1. CuAuGa2 (Imm2): r²SCAN DOS at EF with SOC 0.26 per eV per atom
2. Bi₂Ba (Cmcm): r2SCAN+rVV10 DOS at EF with SOC 0.32 per eV per atom
3. Ga₅PtTi₆ (Immm): r²SCAN DOS at EF with SOC 0.60 per eV per atom
4. YScSb2 (R-3m): r2SCAN+rVV10 DOS at EF with SOC 0.13 per eV per atom
5. Hg₄I (C2/m): r2SCAN+rVV10 DOS at EF with SOC 0.23 per eV per atom
6. Au₆Pd (P4/mmm): r²SCAN DOS at EF with SOC 0.30 per eV per atom
7. ThSiH (Cmcm): r²SCAN DOS at EF with SOC 0.41 per eV per atom
8. Np₂Rb₂Se₅ (Cmce): r2SCAN+rVV10 DOS at EF with SOC 0.20 per eV per atom